Calculated properties

HSE06 run on Hg2GeO4 (Fddd) finished: formation energy = -0.9 eV per atom
r2SCAN+rVV10 run on CdSnS3 (R-3) finished: formation energy = -0.6 eV per atom
PBEsol run on rock-salt ScSe (Fm-3m) finished: formation energy = -1.7 eV per atom
TPSS run on double perovskite Ba2MgWO6 (Fm-3m) (remark: doubtful: it includes the strain energy of another functional's geometry) finished: formation energy = -2.8 eV per atom
PBEsol run on Fe2Ni3S2 (R-3m) finished: formation energy = 0.0 eV per atom
r2SCAN+rVV10 run on NbI3 (Pmmn) finished: formation energy = -0.6 eV per atom
r2SCAN+rVV10 run on RbSnBr3 (Pmc2_1) finished: formation energy = -1.3 eV per atom
r2SCAN+rVV10 run on Ta5WTe2 (P4mm) finished: formation energy = -0.2 eV per atom
HSE06 run on Li4LuO2F3 (R3m) finished: formation energy = -3.0 eV per atom
PBEsol run on YPd2Be3 (Pmmm) finished: formation energy = -0.5 eV per atom
r2SCAN+rVV10 run on La6ZnIn (P4/mmm) finished: formation energy = -0.2 eV per atom
TPSS run on BeTaSi (P6_3/mmc) (remark: doubtful: it includes the strain energy of another functional's geometry) finished: formation energy = -0.3 eV per atom
r2SCAN run on Ag4O (P-43m) finished: formation energy = -0.1 eV per atom
PBEsol run on LiI (P6_3mc) finished: formation energy = -1.4 eV per atom [lab value: LiI (cubic, Fm-3m): formation enthalpy = -271 kJ/mol]
r2SCAN+rVV10 run on B11C58N11 (Pm) finished: formation energy = -0.4 eV per atom
HSE06 run on Li2ZrF6 (P-31m) finished: formation energy = -3.6 eV per atom